- Sn₄Ir₃ (space group R3̄m): MACE-MPA-0 (machine-learned potential) unit cell volume (hexagonal axes) 432.8 Å³, number of atoms in the cell 21, volume per atom 20.61 Å³
- HgN₃ (space group P2₁/c): HSE06+D3 unit cell volume 276.1 Å³, number of atoms in the cell 16